When TlCuO (P2_1/m) is calculated with LDA, the density of states within about 0.4 eV of the Fermi level is 0.193 states/eV per atom.

We ran PBEsol on a neutral Mg vacancy (site 3 of 3) in Mg5In (Cmmm) (36-atom cell) and found that its density of states within about 0.4 eV of the Fermi level is 0.452 states/eV per atom.

We ran TM on Ga-site Sn in V4NiGaC2 (P-6m2) (1 in 4) and found that its density of states within about 0.4 eV of the Fermi level is 0.633 states/eV per atom.

We ran optB88-vdW on Ir2SnGe (Pmma) (1 + 1 superlattice) and found that its density of states within about 0.4 eV of the Fermi level is 0.390 states/eV per atom.

When a neutral Zn vacancy (next to 1 Au, 1 Sr and 12 Zn) in SrAuZn11 (P-1) (26-atom cell) is calculated with r²SCAN, the density of states within about 0.4 eV of the Fermi level is 0.317 states/eV per atom.

We ran r²SCAN-L on Ta5C6 (Cmmm) (remark: doubtful: the cells may differ in a second way, such as a distortion that only some of them made, so their differences needn't come from the stated change) and found that its density of states within about 0.4 eV of the Fermi level is 0.174 states/eV per atom.

We ran r²SCAN on Au3TaSe4 (Ima2) and found that its density of states within about 0.4 eV of the Fermi level is 0.362 states/eV per atom and its energy relative to the P-43m order is 155.8 meV/atom.

We ran r²SCAN on Zr4CoSe8 (C2/m) and found that its density of states within about 0.4 eV of the Fermi level is 0.316 states/eV per atom, its spin polarisation near the Fermi level is -5.67 % and its largest spin moment on one atom is 1.913 μB.